DFT results

Task: estimate the DFT-r2SCAN result for Na7CdBC57 [P1, no. 1].
Answer: enthalpy of formation 0.02 eV per atom

Task: estimate the G0W0 with spin-orbit coupling result for Li5NbSi2O9 [P1, no. 1].
Answer: calculated electronic band gap 7.47 eV

Q: What does PET-OMAD-S (machine-learned potential) give for ordered Ta0.75Nb0.25C [P4/mmm, no. 123]?
A: The G_Hill is 150.4 GPa, the Young's modulus (Voigt–Reuss–Hill average) is 386.4 GPa, the elastic constant C11 is 490.1 GPa, the elastic constant C12 is 276.2 GPa, the elastic constant C13 is 130.5 GPa and the elastic constant C33 is 634.6 GPa.

Q: What does DFT-r2SCAN give for CaRh2Si2 [I4/mmm, no. 139]?
A: The atomic volume is 16.6 Å3/atom.